DFT results

[the study of a defect in DD-RSH-CAM (with r2SCAN+rVV10's lattice and size correction)] B1 Ga3 O6 [Pnma], hydrogen interstitial: interstitial hydrogen's donor level below the conduction-band bottom, by DD-RSH-CAM = 0.53 eV, defect's acceptor level by DD-RSH-CAM, above the valence-band top = 6.15 eV, defect's deepest level by DD-RSH-CAM, from the nearer band edge = 0.53 eV, formation energy of interstitial H⁺ at the valence-band top, from H2 gas, by DD-RSH-CAM = -3.92 eV